Calculated properties

At the PBE+D3(BJ) level, a 2D sheet of tungsten sulfoselenide in C2/m, monoclinic (1-layer) shows a cleavage energy of 0.56 J/m². According to PET-MAD-S 1.6+D3(BJ) (machine-learned potential), a 2D sheet of ScSbSeTe2 in R3m, rhombohedral (3L) has a cleavage energy of 0.47 J/m². According to DFT-LDA, a 2D sheet of Sb2STe2 in R3m, rhombohedral (3L) (remark: doubtful: it includes the strain energy of another functional's geometry) has a cleavage energy of 0.47 J/m². According to DFT-LDA, a 2D sheet of GeBiSbTe4 in R3m, rhombohedral (1-layer) (remark: doubtful: it includes the strain energy of another functional's geometry) has a cleavage energy of 0.28 J/m². According to PET-OMAD-S+D3(BJ) (machine-learned potential), a 2D sheet of ordered In0.5Ga0.5Se in R3m, rhombohedral (2L) has a cleavage energy of 0.50 J/m². According to PBE+D3(BJ), a 2D sheet of CuTe2Cl in P21/c, monoclinic (1-layer) has a cleavage energy of 0.43 J/m². At the MACE-MPA-0+D3(BJ) (machine-learned potential) level, a 2D sheet of WMoSe3Te in C2/m, monoclinic (1-layer) shows a cleavage energy of 0.52 J/m². According to SevenNet-l3i5+D3(BJ) (machine-learned potential), a 2D sheet of Bi2PCl2I in Pmn21, orthorhombic (1-layer) has a cleavage energy of 0.33 J/m².